compound & symmetry & functional & unit-cell volume [Å³] & number of atoms in the cell \\
\hline
Ti2N2O & Cmc21 & OFR2 & 326.1 & 20 \\